First-principles data

Compound & Symmetry & Theory & Spin polarization of the current [%] \\
\hline
Yb$_3$Ni$_{13}$B$_2$ & P6/mmm & r2SCAN & 45 \\